Formula, Space group, Case, Method, Remark, Result, measured
monoclinic Cd4SiSe6, "Cc, no. 9", neutral vacancy on the Se sublattice, r2SCAN+rVV10, -, ΔM_tot per vacancy 0.00 μ_B, -
cubic ScAgCuGa, "F-43m, no. 216", -, r2SCAN+rVV10, -, enthalpy of formation -0.3 eV per atom, -
cubic NiRhCuSb, "F-43m, no. 216", -, r²SCAN, -, ħω_p 6.21 eV; RMS Fermi velocity 5.92 ×10⁵ m/s; λ × ρ_0 7.77 ×10⁻¹⁶ Ω m², -
monoclinic LiSrPuO5, "C2/c, no. 15", -, r²SCAN, -, Pu-site μ_spin magnitude (incl. SOC) 0.99 μ_B, -
rhombohedral LaPdAu2, "R3m, no. 160", -, PBEsol, without LO-TO splitting, highest-frequency Γ mode without LO–TO splitting 169 1/cm, -
orthorhombic ScAu, "Pnma, no. 62", -, r²SCAN, -, Sc-3d N(E_F) per eV per Sc atom 1.11; Au-5d N(E_F) per eV per Au atom 0.056, -
rocksalt SrO, -, -, PBEsol, -, electron effective mass m* 0.50 m_0, "electron mass = 0.77 m_e (polaron, Hall mobility)"
rhombohedral Li2MnSn3O8, "R-3m, no. 166", -, r2SCAN+U, -, d_NN(Li–O) 2.05 angstrom; d_NN(Sn–O) 2.07 angstrom; d_NN(Mn–O) 2.20 angstrom, -
triclinic Ba2Cu(AsO4)2, "P-1, no. 2", -, r²SCAN, -, 44 component of the elastic stiffness tensor in Voigt notation 17.2 GPa; 55 component of the elastic stiffness tensor in Voigt notation 33.5 GPa; 66 component of the elastic stiffness tensor in Voigt notation 35.0 GPa; 14 component of the elastic stiffness tensor in Voigt notation 0.3 GPa; 15 component of the elastic stiffness tensor in Voigt notation -9.8 GPa; 16 component of the elastic stiffness tensor in Voigt notation -19.6 GPa, -
C2/m TaAs2(20-1) on P-3m1 CaMg2Bi2(10-11), -, -, r2SCAN+rVV10, -, minimum interfacial distance 2.65 angstrom; dipole potential step across the interface 1.43 eV, -
Sc11Ir4Sn9, Cmmm, -, r²SCAN, -, ⟨q_Bader⟩(Sc) 1.45 e; ⟨q_Bader⟩(Ir) -1.93 e; ⟨q_Bader⟩(Sn) -0.92 e, -
rhombohedral Sc4PdCu2Ag, "R-3m, no. 166", -, r²SCAN, -, worst-axis resistivity scaling figure of merit ρ_0 × λ 11.1 ×10⁻¹⁶ Ω m², -
Pt2CuAl, Cmmm, -, r²SCAN, -, average DOS within approximately ±0.2 eV of the Fermi level 0.278 states/eV per atom; mean Fermi speed 8.056 10⁵ m/s; directionally averaged bare plasma frequency 6.122 eV; directionally averaged resistivity–mean free path product 11.11 10⁻¹⁶ Ω m²; energy per atom referenced to the I4/mmm structure 50.54 meV atom⁻¹, -
Na3Cr2H9, P-3m1, -, r²SCAN, -, electron effective mass m* 1.10 m_0, -
orthorhombic Ba2HgSe3, "Pnma, no. 62", -, HSE06, -, calculated direct gap E_g^dir 1.83 eV, -
triclinic C32H26CoF6N4O6, "P-1, no. 2", -, r2SCAN+rVV10 shifted to the HSE06 gap, -, static refractive index n(0) 1.72; optical dielectric constant 2.97; real part of the complex refractive index at 589 nm 1.77; Δn (long-wavelength limit) 0.297; birefringence Δn at 589 nm 0.342; V-number 22, -
trigonal Hf3ZrSSe7, "P3m1, no. 156", -, M11, -, calculated max. energy gap near E_F 5.926 eV; calculated energy separation between the highest filled and lowest empty states 5.926 eV, -
tetragonal MgF2, -, substitutional Y on the Mg site, HSE06, further charges may be stable, E(+/0) - E_VBM 8.76 eV; E_CBM - E(+/0) 0.71 eV, -
Li4TlSbO6, C2/m, -, r2SCAN shifted to the HSE06 gap, -, absorption threshold for vertical transitions at α = 1 μm⁻¹ 3.57 eV; calculated absorption onset energy minus bandgap 0.76 eV; absorption threshold for vertical transitions at α = 10 μm⁻¹ 4.28 eV; α_dir(589 nm) 0.00 per μm; photovoltaic efficiency limit of a 0.5 μm film from direct optical transitions 0.9 %, -
monoclinic Pd6Ag3Ga, "P2_1/m, no. 11", -, r²SCAN, -, number of 4d electrons per palladium atom in filled states 9.4; normalized first moment of the occupied Pd 4d projected density of states about E_F -2.33 eV; number of 4d electrons per silver atom in filled states 9.8; normalized first moment of the occupied Ag 4d projected density of states about E_F -4.24 eV; number of 4s electrons per gallium atom in filled states 1.1; normalized first moment of the occupied Ga 4s projected density of states about E_F -6.98 eV, -
orthorhombic Ni2Cu2H3, "Cmmm, no. 65", spin-orbit: if heavy, linear response in r2SCAN, -, electron-phonon coupling constant 0.38, -
tetragonal CaZn4Si3, "P4/mmm, no. 123", -, r²SCAN, -, Ca-3d N(E_F) per eV per Ca atom 0.12; Zn-3d N(E_F) per eV per Zn atom 0.009; Si-3p N(E_F) per eV per Si atom 0.21, -
InN(0001)A on top of Cu2ZnSiS4(010), -, -, r2SCAN+rVV10, -, interfacial work of separation 1.08 J m⁻²; minimum interfacial distance 1.73 angstrom; dipole potential step across the interface -0.144 eV, -
I-4 ZnGa2S4(100) on I-42m Cu2ZnGeS4(001), -, -, r2SCAN+rVV10, -, interfacial work of separation 0.365 J m⁻²; minimum interfacial distance 2.25 angstrom; dipole potential step across the interface -0.637 eV, -